{"compound": "Bi2 Si1 Zn1", "space_group": "I4̄2d, No. 122", "system": "(102) facet", "method": "r2SCAN meta-GGA", "E_surf [J/m2]": 0.48}